Calculated properties

Compound	Space group	Method	Result
Zn2K4OS3	Cm	HSE06	calculated direct band gap 3.52 eV; volumetric mass density 2.75 g/cm^3; E_compound − E_competing phases 50 meV per atom
NiSO4 (nickel sulfate)	Cmcm	PBE0	calculated direct band gap 6.03 eV